r2SCAN+rVV10 predicts that Bi3Sr5N [I4/mcm] has a volume of the conventional unit cell of 1204 Å³ and a number of atoms in the cell of 36.

r2SCAN+rVV10 predicts that Al2InAs3 [Cmc21] has a volume of the conventional unit cell of 583.6 Å³ and a number of formula units Z of 4.

r2SCAN+rVV10 predicts that Y2Sr9O12 [Cmmm] has a volume of the conventional unit cell (46 atoms) of 784.8 Å³.

PET-OMat-S (machine-learned potential) predicts that Fe2TeSeS2 [Pm] has a volume of the conventional unit cell (6 atoms) of 99.98 Å³.

r2SCAN predicts that NbTa4C5 [P-6m2] has a volume of the conventional unit cell (10 atoms) of 115.2 Å³.

SevenNet-0 (machine-learned potential) gives SnBaSb2O8 [P-3m1] a volume of the conventional unit cell of 224.6 Å³ and a number of atoms in the cell of 12.

PBEsol gives VTaS5 [Amm2] a volume of the conventional unit cell (14 atoms) of 318.5 Å³ and a volume per atom of 22.75 Å³.

PET-OMAD-S (machine-learned potential) gives NiVSi [Pnma] a volume of the conventional unit cell (Z = 4) of 142.4 Å³.

rVV10 gives Si2Te [Cmcm] a volume of the conventional unit cell (Z = 4) of 318.0 Å³.

PET-OMat-S (machine-learned potential) gives Cd4SeS2Te [Pm] a volume of the conventional unit cell (8 atoms) of 235.0 Å³.

vdW-DF3-opt1 gives SrSe (strontium selenide) [P63/mmc] a volume of the conventional unit cell of 119.8 Å³ and a number of formula units Z of 2.

PBE+D3(BJ) gives Mg2Li2CO [R3m] a volume of the conventional unit cell (hexagonal axes) of 198.0 Å³, a number of atoms in the cell of 18 and a volume per atom of 11.00 Å³.

r2SCAN predicts that BaB2HfO6 [R-3] has a volume of the conventional unit cell (hexagonal axes) of 390.5 Å³ and a number of atoms in the cell of 30.

r2SCAN+U predicts that CsFeSi2O6 [P1] has a volume of the conventional unit cell of 321.6 Å³, a number of atoms in the cell of 20 and a volume per atom of 16.08 Å³.

HSE06 gives distorted infinite-layer FeCaO2 a volume of the conventional unit cell (8 atoms) of 102.5 Å³ and a volume per atom of 12.81 Å³.

r2SCAN+U gives Co3ZrO5 [Cm] a volume of the conventional unit cell (Z = 2) of 200.3 Å³.

vdW-DF-cx gives InYCl6 [C2/c] a volume of the conventional unit cell of 865.1 Å³ and a number of atoms in the cell of 32.

PET-OMat-S (machine-learned potential) gives SnO2 [P6222] a volume of the conventional unit cell of 208.3 Å³, a number of formula units Z of 3 and a volume per atom of 23.14 Å³.

r2SCAN predicts that TlNiO3 (thallium nickelate) [R3c] (remark: doubtful) has a volume of the conventional unit cell (hexagonal axes, 30 atoms) of 321.6 Å³ and a volume per atom of 10.72 Å³.

r2SCAN+rVV10 predicts that SnGa2MgN4 [I-42m] has a volume of the conventional unit cell (16 atoms) of 199.8 Å³.

mBEEF predicts that Mg2Sb2S4BrCl [Cm] has a volume of the conventional unit cell of 481.2 Å³ and a number of atoms in the cell of 20.

r2SCAN+rVV10 gives RaAsS3 [P21/c] a volume of the conventional unit cell (20 atoms) of 567.0 Å³ and a volume per atom of 28.35 Å³.

r2SCAN gives MoPoO5 [P21/c] a volume of the conventional unit cell (28 atoms) of 381.4 Å³.

r2SCAN+rVV10 predicts that MoMn2 [I4/mmm] (remark: doubtful) has a volume of the conventional unit cell of 85.66 Å³ and a number of formula units Z of 2.

PBEsol gives Al4Ag2PtCo [P4mm] a volume of the conventional unit cell (8 atoms) of 115.1 Å³.

r2SCAN gives Ti4YLa3O14 [R-3m] a volume of the conventional unit cell (hexagonal axes, 66 atoms) of 830.3 Å³ and a volume per atom of 12.58 Å³.

rSCAN gives layered LCO [R-3m] a volume of the conventional unit cell (hexagonal axes) of 95.05 Å³, a number of formula units Z of 3 and a volume per atom of 7.921 Å³.

rev-vdW-DF2 gives NbTi4N5 [R-3m] a volume of the conventional unit cell (hexagonal axes) of 293.4 Å³, a number of formula units Z of 3 and a volume per atom of 9.778 Å³.

optB88-vdW gives Ta2O3Se [P3m1] a volume of the conventional unit cell of 87.60 Å³ and a number of formula units Z of 1.

Stillinger-Weber (force field) gives HgCdS2 [P-4m2] a volume of the conventional unit cell of 99.93 Å³ and a number of atoms in the cell of 4.

PBE gives Hg3Sb2 [Pn-3m] a volume of the conventional unit cell of 331.2 Å³ and a number of formula units Z of 2.

HSE06+D3 predicts that Zr3TiSe12 [Cm] has a volume of the conventional unit cell of 754.8 Å³, a number of formula units Z of 2 and a volume per atom of 23.59 Å³.